At the DFT-r2SCAN level, Mg$_{2}$Au$_{3}$Ga$_{2}$ in C2/m shows a size of the Ga NMR quadrupolar coupling C$_{Q}$ of 36.9 MHz and a max. NQR freq. (Ga) of 21.3 MHz. According to DFT-r2SCAN, W$_{2}$Ru$_{5}$SiB$_{2}$ in P4/mbm has a mean W Bader volume of 13.7 Å³, a mean Ru Bader volume of 14.2 Å³, a mean Si Bader volume of 9.5 Å³ and a mean B Bader volume of 6.7 Å³.